DFT results

| Crystal | Space group | Case | Method | Moment within spheres of topmost atoms (V) [μB] |
|---|---|---|---|---|
| (1 1 0)-oriented Mg4O5V surface | #87 | top layer MgO, then MgO and VO | r2SCAN+U | 2.18 |